DFT results

- Mo5SiB2 in I4/mcm: r²SCAN nearest-neighbour B–B distance 2.04 Å, Mo–B nearest-neighbor distance 2.32 Å, Mo–Si nearest-neighbor distance 2.56 Å
- YScFe2Ge2C in Cm, No. 8: r²SCAN Fe–C nearest-neighbor distance 1.86 Å, Fe–Ge nearest-neighbor distance 2.40 Å, Sc–C nearest-neighbor distance 2.41 Å, Y–C nearest-neighbor distance 2.54 Å